DFT results

Compound  Space group  System  Theory  Calculated minimum direct energy gap [eV]
Sb2S2Te  R-3m  -0.75% biaxial strain in the (0001) plane  HSE06+D3(BJ)  1.281